Calculated properties

crystal	space group	functional	energy above hull [meV/atom]	cohesive energy [eV/atom]	density [g/cm³]	formation energy with spin-orbit coupling [eV/atom]
Cs<sub>4</sub>CaPb<sub>3</sub>F<sub>12</sub>	Im-3m, cubic	r²SCAN	16	4.14	5.48	-2.896